Computed values

| crystal | space group | functional | density [g/cm3] | cohesive energy [eV/atom] |
|---|---|---|---|---|
| BaMnRuH6 | Cc | r2SCAN | 4.83 | 3.24 |